Task: estimate the r²SCAN result for LiTaRuSi (space group F-43m).
Answer: hole conductivity effective mass (directional harmonic mean) 0.595 m_e

Task: estimate the GGA-PBEsol result for hexagonal KCdP (space group #194).
Answer: hole conductivity effective mass (directional harmonic mean) 0.079 m_e, G_Hill 21.94 GPa, Young's modulus (Voigt–Reuss–Hill average) 54.02 GPa, stiffness matrix element C11 102.8 GPa and stiffness matrix element C12 39.79 GPa

Q: What does vdW-DF2 give for Rb2YScS4 (space group P2/m)?
A: The hole conductivity effective mass (directional harmonic mean) is 0.574 m_e, the G_Hill is 28.03 GPa, the Young's modulus (Voigt–Reuss–Hill average) is 69.56 GPa, the max. Γ phonon freq. (computed cell) is 278.3 cm-1, the Poisson's ratio νH in the Hill approximation is 0.241 and the longitudinal sound velocity vl (polycrystalline) is 4.993 km s⁻¹.

Q: What does DFT-LDA give for monoclinic InSeH (space group #6) (remark: doubtful: it relaxed to a cell whose proportions differ from the given one's by over 8%)?
A: The hole conductivity effective mass (directional harmonic mean) is 1.043 m_e.

Task: estimate the SCAN+rVV10 result for tetragonal CuYTe₂ (space group #122).
Answer: hole conductivity effective mass (directional harmonic mean) 1.874 m_e

Task: estimate the PBEsol+D3(BJ) result for trigonal SrMg₂SbBi (space group #156).
Answer: hole conductivity effective mass (directional harmonic mean) 0.168 m_e

Task: estimate the r²SCAN result for Be2SnGeAs4 (space group I-4).
Answer: hole conductivity effective mass (directional harmonic mean) 0.182 m_e

Task: estimate the BEEF-vdW result for cubic ordered RbCd₀.₅Zn₀.₅F₃ (space group #225) (remark: doubtful).
Answer: hole conductivity effective mass (directional harmonic mean) 1.183 m_e

Task: estimate the r²SCAN result for Rb2SCl4 (space group I4/mmm) (remark: doubtful: two programs disagree under PBEsol).
Answer: hole conductivity effective mass (directional harmonic mean) 8.337 m_e

Q: What does HISS give for Ba2PbSrO4 (space group Cmmm) (remark: doubtful)?
A: The hole conductivity effective mass (directional harmonic mean) is 0.808 m_e.

Q: What does DFT-LDA give for monoclinic KLiZn₃O₄ (space group #8) (+0.5% biaxial strain parallel to (001))?
A: The hole conductivity effective mass (directional harmonic mean) is 1.060 m_e.

Task: estimate the r²SCAN result for InAl6As3Sb4 (space group R3m).
Answer: hole conductivity effective mass (directional harmonic mean) 0.231 m_e

Task: estimate the TASK result for orthorhombic Ga₂STe₂ (space group #44) (-0.75% biaxial strain parallel to (100)).
Answer: hole conductivity effective mass (directional harmonic mean) 0.448 m_e

Task: estimate the DFT-LDA result for rhombohedral ZnAl₂SnO₆ (space group #146).
Answer: hole conductivity effective mass (directional harmonic mean) 2.015 m_e

Task: estimate the MS-PBEl result for monoclinic Pb₅SnS₅Se (space group #6) (remark: doubtful: the gap is so narrow that the bands may be inverted).
Answer: hole conductivity effective mass (directional harmonic mean) 0.118 m_e

Task: estimate the r²SCAN+D3(BJ) result for triclinic ordered Sn₂Si₂H₃Cl₅ (space group #2) (remark: doubtful).
Answer: hole conductivity effective mass (directional harmonic mean) 1.795 m_e

Q: What does GGA-PBEsol give for tetragonal CsRb₂ReO₄ (space group #82)?
A: The hole conductivity effective mass (directional harmonic mean) is 3.398 m_e, the G_Hill is 11.88 GPa, the Young's modulus (Voigt–Reuss–Hill average) is 31.36 GPa, the stiffness matrix element C11 is 66.71 GPa and the stiffness matrix element C12 is 25.13 GPa.

Task: estimate the HLE17 result for cubic ordered Cs₃Ta₀.₅Nb₀.₅S₄ (space group #215).
Answer: hole conductivity effective mass (directional harmonic mean) 3.010 m_e

Q: What does DFT-LDA give for Rb2CsIrO6 (space group Fm-3m) (remark: doubtful)?
A: The hole conductivity effective mass (directional harmonic mean) is 7.255 m_e.

Task: estimate the rVV10 result for tetragonal LiH₄WNS₄ (space group #82).
Answer: hole conductivity effective mass (directional harmonic mean) 1.466 m_e

Q: What does DFT-LDA give for hexagonal SrHOBr (space group #186)?
A: The hole conductivity effective mass (directional harmonic mean) is 1.178 m_e.

Q: What does r²SCAN+rVV10 give for AlVCl4I2 (space group C2/m)?
A: The hole conductivity effective mass (directional harmonic mean) is 2.200 m_e and the maximum spin magnetic moment on a single atom is 1.878 μB.

Q: What does GGA-PBEsol give for tetragonal ordered Cd₀.₅Hg₀.₂₅Zn₀.₂₅Te (space group #115)?
A: The hole conductivity effective mass (directional harmonic mean) is 0.077 m_e, the G_Hill is 15.81 GPa, the Young's modulus (Voigt–Reuss–Hill average) is 42.30 GPa, the stiffness matrix element C11 is 68.63 GPa and the stiffness matrix element C12 is 24.68 GPa.

Q: What does r²SCAN give for Zn7Se4S2Te (space group Cm)?
A: The hole conductivity effective mass (directional harmonic mean) is 0.372 m_e, the max. Γ phonon freq. (computed cell) is 320.9 cm-1 and the alloy formation enthalpy from the Imm2 parent compounds Zn₇Se₆Te and Zn₇S₆Te is 3.399 meV per atom.